DFT results

crystal & symmetry & theory & remark & result \\
\hline
As$_{2}$FeGaO$_{6}$ & #160 & GGA-PBE & not the ground state & volume of the unit cell (hexagonal axes) 402.0 Å³; number of formula units Z 3 \\
BaSr2SnO & P4/mmm & r2SCAN-L & - & unit cell volume 145.4 Å³; number of atoms in the cell 5; volume per atom 29.07 Å³ \\
Au$_{2}$Mn$_{2}$O$_{5}$ & #2 & r2SCAN+U & - & unit-cell volume 222.5 Å³; number of atoms in the cell 18 \\
AlBrCl$_{5}$Cs$_{2}$In & #107 & GGA-PBEsol & - & cell volume 610.5 Å³; number of atoms in the cell 20; volume per atom 30.53 Å³ \\
AgBiP2S6 & P-1 & rVV10 & - & conventional cell volume (Z = 2) 452.0 Å³; volume per atom 22.60 Å³ \\
Sc3Ni2Cu3 & P-62m & GGA-PBEsol & - & cell volume V (Z = 1) 121.5 Å³ \\
CsHI$_{3}$Tl & #63 & r2SCAN+rVV10 & - & unit cell volume (Z = 4) 1040 Å³ \\
C3H11MnNO8P2 & P-1 & r2SCAN+U+rVV10 & - & volume of the conventional unit cell 450.3 Å³; number of formula units Z 2 \\